| compound | symmetry | method | result |
|---|---|---|---|
| rhombohedral Sc<sub>4</sub>Ru<sub>2</sub>PtSn | R-3m, no. 166 | r²SCAN | E<sub>hull</sub> 76 meV atom⁻¹; crystal binding energy relative to isolated atoms 5.49 eV per atom; DOS(E<sub>F</sub>) 0.38 per eV per atom; band-structure Sommerfeld coefficient γ<sub>band</sub> 7.28 mJ/(mol K²); calculated density 8.06 g/cm^3; spin-orbit-corrected formation energy per atom -0.782 eV per atom |
| orthorhombic Hf<sub>4</sub>SiC<sub>2</sub> | Cmcm, no. 63 | r²SCAN | E<sub>hull</sub> 66 meV atom⁻¹; crystal binding energy relative to isolated atoms 7.37 eV per atom; DOS(E<sub>F</sub>) 0.33 per eV per atom; band-structure Sommerfeld coefficient γ<sub>band</sub> 5.46 mJ/(mol K²); calculated density 11.79 g/cm^3; spin-orbit-corrected formation energy per atom -0.898 eV per atom |
| trigonal Au<sub>3</sub>Sn<sub>2</sub> | P-3m1, no. 164 | r²SCAN | E<sub>hull</sub> 57 meV atom⁻¹; crystal binding energy relative to isolated atoms 3.41 eV per atom; DOS(E<sub>F</sub>) 0.32 per eV per atom; band-structure Sommerfeld coefficient γ<sub>band</sub> 3.75 mJ/(mol K²); calculated density 12.26 g/cm^3; spin-orbit-corrected formation energy per atom -0.046 eV per atom |
| orthorhombic YMgInSn | Pmmm, no. 47 | r²SCAN | E<sub>hull</sub> 35 meV atom⁻¹; crystal binding energy relative to isolated atoms 3.39 eV per atom; DOS(E<sub>F</sub>) 0.43 per eV per atom; band-structure Sommerfeld coefficient γ<sub>band</sub> 4.04 mJ/(mol K²); calculated density 5.94 g/cm^3; spin-orbit-corrected formation energy per atom -0.522 eV per atom |
| orthorhombic Mg<sub>2</sub>Pd<sub>3</sub>Pt | Cmmm, no. 65 | r²SCAN | E<sub>hull</sub> 28 meV atom⁻¹; crystal binding energy relative to isolated atoms 4.16 eV per atom; DOS(E<sub>F</sub>) 0.42 per eV per atom; band-structure Sommerfeld coefficient γ<sub>band</sub> 5.94 mJ/(mol K²); calculated density 10.1 g/cm^3; spin-orbit-corrected formation energy per atom -0.581 eV per atom |
| orthorhombic AgCuGe<sub>2</sub>Te<sub>4</sub> | Fmm2, no. 42 | r²SCAN+rVV10 | E<sub>hull</sub> 81 meV atom⁻¹; crystal binding energy relative to isolated atoms 3.18 eV per atom; DOS(E<sub>F</sub>) 0.23 per eV per atom; band-structure Sommerfeld coefficient γ<sub>band</sub> 4.32 mJ/(mol K²); calculated density 6.03 g/cm^3; spin-orbit-corrected formation energy per atom 0.004 eV per atom |
| monoclinic Ba<sub>6</sub>AsSe<sub>2</sub>Br<sub>3</sub> | C2/m, no. 12 | r²SCAN+rVV10 | E<sub>hull</sub> 0.0 meV atom⁻¹; crystal binding energy relative to isolated atoms 4.28 eV per atom; DOS(E<sub>F</sub>) 0.34 per eV per atom; band-structure Sommerfeld coefficient γ<sub>band</sub> 9.6 mJ/(mol K²); calculated density 4.97 g/cm^3 |
| MgAu4Al3 | I4/mmm | r²SCAN | E<sub>hull</sub> 102 meV atom⁻¹; crystal binding energy relative to isolated atoms 3.64 eV per atom; DOS(E<sub>F</sub>) 0.25 per eV per atom; band-structure Sommerfeld coefficient γ<sub>band</sub> 4.72 mJ/(mol K²); calculated density 11.33 g/cm^3; spin-orbit-corrected formation energy per atom -0.389 eV per atom |